Computed values

PET-OMAD-S (machine-learned potential) predicts that ZrSiN2O [Cc] has a minimum optical phonon frequency ω_min at the Γ point (imaginary modes negative) of 139.6 cm⁻¹, a mean linear expansion coefficient α at 300 K of -0.463 ×10⁻⁶ K⁻¹, a macroscopic Grüneisen parameter at 300 K of -0.111, a heat capacity at 300 K under constant pressure of 82.90 J/(mol K) and an entropy at 298.15 K of 78.15 J/(mol K).

r2SCAN meta-GGA predicts that HfZr3N [Pm-3m] has a minimum optical phonon frequency ω_min at the Γ point (imaginary modes negative) of 136.7 cm⁻¹, a mean linear expansion coefficient α at 300 K of 5.952 ×10⁻⁶ K⁻¹, a macroscopic Grüneisen parameter at 300 K of 1.257, a heat capacity at 300 K under constant pressure of 115.40 J/(mol K) and an entropy at 298.15 K of 156.95 J/(mol K).

PET-OMAD-S (machine-learned potential) predicts that B2PSb [I-42d] has a minimum optical phonon frequency ω_min at the Γ point (imaginary modes negative) of 144.8 cm⁻¹, a mean linear expansion coefficient α at 300 K of 2.704 ×10⁻⁶ K⁻¹, a basal-plane linear expansion coefficient α_⊥ at 300 K of -2.186 ×10⁻⁶ K⁻¹, a c-axis coefficient of thermal expansion (CTE) at 300 K of 12.48 ×10⁻⁶ K⁻¹, a macroscopic Grüneisen parameter at 300 K of 0.552 and a heat capacity at 300 K under constant pressure of 68.24 J/(mol K).

PET-OMAD-S (machine-learned potential) gives NbP2 [C2/m] a minimum optical phonon frequency ω_min at the Γ point (imaginary modes negative) of 158.5 cm⁻¹, a mean linear expansion coefficient α at 300 K of 5.179 ×10⁻⁶ K⁻¹, a macroscopic Grüneisen parameter at 300 K of 0.969, a heat capacity at 300 K under constant pressure of 65.34 J/(mol K) and an entropy at 298.15 K of 66.63 J/(mol K).